With PBEsol+DMFT, we obtain for orthorhombic ordered TiI2.5Br0.5 (Amm2) a largest local d moment surviving at long times in the paramagnet of 0.691 μB, a highest instantaneous on-site magnetic moment of the d electrons of 1.547 μB and a m*/m_band of 1.812.
With PBEsol+DMFT, we obtain for BaMoSbO6 (P312) a largest local d moment surviving at long times in the paramagnet of 0.665 μB and a highest instantaneous on-site magnetic moment of the d electrons of 1.621 μB.
With PBEsol+DMFT, we obtain for tetragonal Ti2Cu3 (P4/nmm) (+2.4% biaxial strain in the (001) plane) a largest local d moment surviving at long times in the paramagnet of 0.358 μB, a highest instantaneous on-site magnetic moment of the d electrons of 1.701 μB and a m*/m_band of 1.388.
With PBEsol+DMFT, we obtain for monoclinic Ni8CuAu (C2/m) a largest local d moment surviving at long times in the paramagnet of 0.354 μB, a highest instantaneous on-site magnetic moment of the d electrons of 1.039 μB and a m*/m_band of 2.403.
With PBEsol+DMFT, we obtain for tetragonal Au5NiAs (P4/mmm) a largest local d moment surviving at long times in the paramagnet of 0.643 μB and a highest instantaneous on-site magnetic moment of the d electrons of 1.008 μB.
With PBEsol+DMFT, we obtain for wolframite NiWO4 (+4.5% uniaxial strain along [010]) a largest local d moment surviving at long times in the paramagnet of 1.861 μB and a highest instantaneous on-site magnetic moment of the d electrons of 1.903 μB.
With PBEsol+DMFT, we obtain for tetragonal Ti6IrCo (I4/mmm) (+4.5% shear strain between [110] and [001]) a largest local d moment surviving at long times in the paramagnet of 0.507 μB, a highest instantaneous on-site magnetic moment of the d electrons of 1.673 μB and a m*/m_band of 1.349.
With PBEsol+DMFT, we obtain for tetragonal Li2MoTe4 (I-42m) (at 4 GPa) a largest local d moment surviving at long times in the paramagnet of 0.000 μB, a highest instantaneous on-site magnetic moment of the d electrons of 1.782 μB and a m*/m_band of 1.041.
With PBEsol+DMFT, we obtain for monoclinic Hf2MnTe4 (C2/m) a largest local d moment surviving at long times in the paramagnet of 3.861 μB and a highest instantaneous on-site magnetic moment of the d electrons of 3.932 μB.
Calculations on Co3Ni2AgIn2 (R3m) with PBEsol+DMFT yield a largest local d moment surviving at long times in the paramagnet of 1.165 μB, a highest instantaneous on-site magnetic moment of the d electrons of 1.666 μB and a m*/m_band of 3.389.
Calculations on TiSn2Se6 (P-31m) with PBEsol+DMFT yield a largest local d moment surviving at long times in the paramagnet of 0.053 μB, a highest instantaneous on-site magnetic moment of the d electrons of 1.414 μB and a m*/m_band of 1.059.
Calculations on orthorhombic Fe5Ga (Cmmm) (-0.8% biaxial strain in the (001) plane) with PBEsol+DMFT yield a largest local d moment surviving at long times in the paramagnet of 2.206 μB and a highest instantaneous on-site magnetic moment of the d electrons of 2.552 μB.
Calculations on monoclinic K2NbCl2Br4 (C2/m) (at 1.5 GPa) with PBEsol+DMFT yield a largest local d moment surviving at long times in the paramagnet of 0.922 μB and a highest instantaneous on-site magnetic moment of the d electrons of 1.656 μB.
With PBEsol+DMFT, we obtain for a zinc substitutional on cobalt in Heusler TaCo2Al (1 in 16) a largest local d moment surviving at long times in the paramagnet of 0.563 μB and a highest instantaneous on-site magnetic moment of the d electrons of 1.471 μB.
Calculations on rhombohedral NiGaSi2O6 (R3) (R3 order with 23% unlike pairs) with PBEsol+DMFT yield a largest local d moment surviving at long times in the paramagnet of 1.864 μB and a highest instantaneous on-site magnetic moment of the d electrons of 1.904 μB.
Calculations on orthorhombic W2Nb (Cmcm) with PBEsol+DMFT yield a largest local d moment surviving at long times in the paramagnet of 0.000 μB, a highest instantaneous on-site magnetic moment of the d electrons of 1.704 μB and a m*/m_band of 1.026.
Calculations on CuFePb (P4/nmm) (on the lattice of CuFeSb) with PBEsol+DMFT yield a largest local d moment surviving at long times in the paramagnet of 1.913 μB and a highest instantaneous on-site magnetic moment of the d electrons of 2.360 μB.
With PBEsol+DMFT, we obtain for hexagonal BaRh3Pb2 (P6/mmm) a largest local d moment surviving at long times in the paramagnet of 0.066 μB, a highest instantaneous on-site magnetic moment of the d electrons of 1.113 μB and a m*/m_band of 1.125.
Calculations on Ti3AlC (Pm-3m) with PBEsol+DMFT yield a largest local d moment surviving at long times in the paramagnet of 0.133 μB, a highest instantaneous on-site magnetic moment of the d electrons of 1.602 μB and a m*/m_band of 1.186.
Calculations on monoclinic Ti6Si2BC (C2/m) (+2% biaxial strain in the (001) plane) with PBEsol+DMFT yield a largest local d moment surviving at long times in the paramagnet of 0.104 μB, a highest instantaneous on-site magnetic moment of the d electrons of 1.602 μB and a m*/m_band of 1.150.
Calculations on WMo2O6 (P42/mnm) with PBEsol+DMFT yield a largest local d moment surviving at long times in the paramagnet of 0.222 μB, a highest instantaneous on-site magnetic moment of the d electrons of 1.662 μB and a m*/m_band of 1.181.
With PBEsol+DMFT, we obtain for tetragonal FePt2Zn (P4/mmm) (-1.2% biaxial strain in the (001) plane) a largest local d moment surviving at long times in the paramagnet of 2.656 μB and a highest instantaneous on-site magnetic moment of the d electrons of 2.857 μB.
Calculations on a cobalt substitutional on platinum (site 3 of 5) in tetragonal Mg3CrPt12 (P4/mmm) (1 in 24) with PBEsol+DMFT yield a largest local d moment surviving at long times in the paramagnet of 3.491 μB and a highest instantaneous on-site magnetic moment of the d electrons of 3.741 μB.
Calculations on orthorhombic Pt3Ni(110) surface (Pmmm) (6.6 Å film) with PBEsol+DMFT yield a largest local d moment surviving at long times in the paramagnet of 0.739 μB and a highest instantaneous on-site magnetic moment of the d electrons of 1.078 μB.
Calculations on Co2Pd2Cu3 (Imm2) with PBEsol+DMFT yield a largest local d moment surviving at long times in the paramagnet of 1.695 μB and a highest instantaneous on-site magnetic moment of the d electrons of 1.883 μB.
With PBEsol+DMFT, we obtain for monoclinic Ta2Nb2C3 (C2/m) a largest local d moment surviving at long times in the paramagnet of 0.094 μB, a highest instantaneous on-site magnetic moment of the d electrons of 1.683 μB and a m*/m_band of 1.050.
Calculations on tetragonal Ti2MnCdC (I4/mmm) (on the lattice of Sc2MnCdC) with PBEsol+DMFT yield a largest local d moment surviving at long times in the paramagnet of 2.617 μB and a highest instantaneous on-site magnetic moment of the d electrons of 3.078 μB.
Calculations on cubic VNbFe4 (F-43m) with PBEsol+DMFT yield a largest local d moment surviving at long times in the paramagnet of 0.848 μB, a highest instantaneous on-site magnetic moment of the d electrons of 2.091 μB and a m*/m_band of 2.085.
Calculations on tetragonal Fe2Mn5CoAl4 (I4mm) with PBEsol+DMFT yield a largest local d moment surviving at long times in the paramagnet of 2.756 μB and a highest instantaneous on-site magnetic moment of the d electrons of 3.146 μB.
With PBEsol+DMFT, we obtain for a neutral copper vacancy defect in rhombohedral CoCu2Al4 (R-3m) (28-atom cell) a largest local d moment surviving at long times in the paramagnet of 0.384 μB and a highest instantaneous on-site magnetic moment of the d electrons of 1.411 μB.
Calculations on orthorhombic Pd3S (Cmcm) with PBEsol+DMFT yield a largest local d moment surviving at long times in the paramagnet of 0.027 μB and a highest instantaneous on-site magnetic moment of the d electrons of 0.756 μB.
Calculations on trigonal LiMn3S4F2 (P-3m1) with PBEsol+DMFT yield a largest local d moment surviving at long times in the paramagnet of 4.640 μB and a highest instantaneous on-site magnetic moment of the d electrons of 4.678 μB.